Computed values

r2SCAN predicts that orthorhombic NbNi5Ti6 (Cmmm) has a D(E_F) of 0.90 per eV per atom.

r2SCAN predicts that Mg3Ir2Ga7 (C2/c) has a D(E_F) of 0.34 per eV per atom.

r²SCAN+rVV10 predicts that monoclinic Ag4Cl8I (C2/m) has a D(E_F) of 0.39 per eV per atom.

r2SCAN gives tetragonal Al8Cr4Tb (I4/mmm) a D(E_F) of 0.28 per eV per atom.

r2SCAN predicts that monoclinic Al2In5Sc4 (P2/m) has a D(E_F) of 0.45 per eV per atom.

r²SCAN+rVV10 gives orthorhombic Ag2BaGeTe4 (I222) a D(E_F) of 0.046 per eV per atom.

r2SCAN gives PdCu2Al4 (I4/mmm) a D(E_F) of 0.20 per eV per atom.

r2SCAN predicts that hexagonal BMnV (P-62m) has a D(E_F) of 0.28 per eV per atom.

r2SCAN gives orthorhombic InMgZr (Amm2) a D(E_F) of 0.38 per eV per atom.

r2SCAN predicts that NaCl-type thulium arsenide has a D(E_F) of 0.080 per eV per atom.

r2SCAN gives Zr5Pb3Te (P63/mcm) a D(E_F) of 0.29 per eV per atom.

r2SCAN predicts that Er5Ga3 (P63/mcm) has a D(E_F) of 0.91 per eV per atom.

r2SCAN predicts that monoclinic Cu4Mg5 (C2/m) has a D(E_F) of 0.24 per eV per atom.

r2SCAN predicts that tetragonal CuRuSc4 (P4/mmm) has a D(E_F) of 0.58 per eV per atom.

r2SCAN gives orthorhombic Bi2Pd8Sb (Immm) a D(E_F) of 0.42 per eV per atom.

r2SCAN gives Ti5Nb2 (C2/c) a D(E_F) of 0.98 per eV per atom.

r2SCAN predicts that Sc2Co2Ge (Immm) has a D(E_F) of 0.40 per eV per atom.

r2SCAN gives orthorhombic Ni5Pt2V (Pbam) a D(E_F) of 1.21 per eV per atom.

r2SCAN predicts that tetragonal AuCuIn2Pd2Zr2 (P-4m2) has a D(E_F) of 0.39 per eV per atom.

r2SCAN gives hexagonal Ag3BaGa2 (P6/mmm) a D(E_F) of 0.63 per eV per atom.

r2SCAN predicts that orthorhombic CuGa6Rh (Cmmm) has a D(E_F) of 0.39 per eV per atom.

r2SCAN gives tetragonal Ga5NiSc2 (I4/mmm) a D(E_F) of 0.35 per eV per atom.

r2SCAN predicts that tetragonal NiPdV2 (P4/mmm) has a D(E_F) of 0.94 per eV per atom.

r2SCAN gives orthorhombic Al5BaPdPt (Imm2) a D(E_F) of 0.28 per eV per atom.